Task: estimate the r2SCAN result for monoclinic Mn₂RuBi₃O₉ (space group #12) (remark: another spin order may be lower).
Answer: total moment μ_tot 9.47 μB per formula unit

Q: What does r2SCAN give for triclinic Pr₂Cd₆O₁₀ (space group #2) (remark: 4f moments left out)?
A: The total magnetic moment is 0.00 μB/formula unit.

Task: estimate the HSE06 result for monoclinic Ni₂Pt (space group #12) (remark: doubtful: the run may have ended in a false, metastable or unconverged electronic or spin state).
Answer: magnetic moment 2.35 μB/formula unit

Task: estimate the rSCAN result for FePt6Zn (space group P4/mmm).
Answer: net magnetic moment 4.64 μB/formula unit

Task: estimate the r2SCAN result for tetragonal Pd₂LaSi₂ (space group #139).
Answer: magnetic moment 0.00 μB/formula unit

Task: estimate the r2SCAN+rVV10 result for orthorhombic LiAsF₆·H₂O (space group #74).
Answer: total spin moment 0.00 μB per formula unit

Q: What does r2SCAN+rVV10 give for tetragonal La₂Sb₂AsTe (space group #129)?
A: The total spin moment is 0.00 μB per formula unit.

Q: What does r2SCAN give for orthorhombic Ru₄ThBaB₄ (space group #22)?
A: The net moment is 0.00 μB/formula unit.

Task: estimate the r2SCAN result for cubic Ni₆MgLa₁₂ (space group #204).
Answer: total magnetic moment 0.00 μB per formula unit

Task: estimate the PBEsol result for RbMgCrI6 (space group P312) (remark: another spin order may be lower).
Answer: total spin moment 3.00 μB/formula unit

Q: What does r2SCAN+U give for orthorhombic V₂Nb₂MgO₈ (space group #18)?
A: The net moment is 0.00 μB/formula unit.

Q: What does r2SCAN give for Nb14VSn (space group P4/mmm)?
A: The net moment is 0.00 μB/formula unit.